HSE06 hybrid DFT predicts that a (001)-oriented surface of Ba2SrWO6 in I4/m (SrWO4-terminated, with O beneath, from the bulk band edges) has a surface ionization energy of 6.22 eV.
r2SCAN+rVV10 predicts that a (100)-oriented surface of SO2Cl2 in Fdd2 has a surface ionization energy of 8.51 eV.